At the DFT (r2SCAN) level, Na4Sc3TcO8 in R-3m shows a unit cell volume (hexagonal axes, 48 atoms) of 549.6 Å³.
According to r²SCAN+rVV10, Mg₃SbAs in No. 156 has a volume of the unit cell (5 atoms) of 117.3 Å³.
At the r²SCANh level, GeSi₄As₄ in No. 82 shows a conventional cell volume of 393.7 Å³ and a number of atoms in the cell of 18.
At the r²SCAN+rVV10 level, Sn₂Sb₂Te₅ in No. 164 shows a unit-cell volume (Z = 1) of 291.6 Å³.
According to PET-OMat-S (machine-learned potential), the Ag-Cu-Al compound AgCu₂Al₃ in No. 5 has a unit cell volume of 176.1 Å³ and a number of formula units Z of 2.
At the DFT (PBEsol) level, ordered YAl₀.₅In₀.₅O₃ in No. 8 shows a cell volume V of 759.5 Å³ and a number of atoms in the cell of 60.
At the DFT (PBEsol) level, the gallium aluminum phosphide GaAl₂P₃ in No. 119 shows a volume of the conventional unit cell (12 atoms) of 244.3 Å³ and a volume per atom of 20.36 Å³.
According to optB88-vdW, BaBiSe3 in Imma has a cell volume of 667.7 Å³, a number of formula units Z of 4 and a volume per atom of 33.39 Å³.
According to MACE-MPA-0 (machine-learned potential), the magnesium cobalt oxide MgCoO₂ in No. 8 (remark: not the ground state) has a unit cell volume of 391.8 Å³, a number of atoms in the cell of 32 and a volume per atom of 12.24 Å³.
At the r²SCAN+SOC level, the titanium tantalum gallium nitride Ti₃TaGa₂N₂ in No. 156 shows a unit cell volume of 104.7 Å³, a number of formula units Z of 1 and a volume per atom of 13.09 Å³.
According to DFT (PBEsol), LiPS in No. 11 has a cell volume V (6 atoms) of 109.5 Å³.
According to SOGGA, the Zr-Pd-Au compound Zr₄PdAu in No. 123 has a unit cell volume (Z = 1) of 118.9 Å³.
According to DFT (r2SCAN), FeBe4B in R3m has a unit cell volume (hexagonal axes) of 135.7 Å³ and a number of formula units Z of 3.
According to hybrid DFT (HSE06), the yttrium scandium oxide YScO₃ in No. 161 has a unit cell volume (hexagonal axes, Z = 6) of 383.7 Å³.
At the r²SCAN+rVV10 level, the magnesium mercury telluride MgHg₄Te₅ in No. 82 shows a unit cell volume of 688.8 Å³ and a number of formula units Z of 2.
At the r²SCAN+rVV10 level, Hf6CuSn2 in P-62m shows a cell volume of 186.0 Å³ and a number of atoms in the cell of 9.
At the DFT (r2SCAN) level, CsKFeGeTe4 in I222 shows a unit cell volume of 572.3 Å³ and a number of formula units Z of 2.
According to PBE+D3(BJ), BiSb3STe2Se3 in Cm has a cell volume V of 569.4 Å³, a number of atoms in the cell of 20 and a volume per atom of 28.47 Å³.
According to DFT (PBEsol), the Ag-Pt compound AgPt₃ in No. 47 has a cell volume of 61.29 Å³ and a number of atoms in the cell of 4.
According to DFT (r2SCAN), the Zr-Co-Bi compound Zr₆CoBi₂ in No. 189 has a volume of the unit cell of 198.5 Å³ and a number of formula units Z of 1.
At the DFT (PBEsol) level, the vanadium molybdenum silicide V₅MoSi₂ in No. 115 shows a volume of the conventional unit cell of 103.6 Å³ and a number of atoms in the cell of 8.
At the DFT (PBEsol) level, the Ca-Pt-In compound CaPt₂In in No. 194 shows a volume of the conventional unit cell (8 atoms) of 159.0 Å³.
At the DFT (r2SCAN) level, the sodium gallium telluride NaGaTe₂ in No. 122 shows a cell volume V of 539.3 Å³, a number of atoms in the cell of 16 and a volume per atom of 33.71 Å³.
According to N12, the francium barium fluoride FrBaF₃ in No. 161 has a unit cell volume (hexagonal axes) of 751.5 Å³ and a number of atoms in the cell of 30.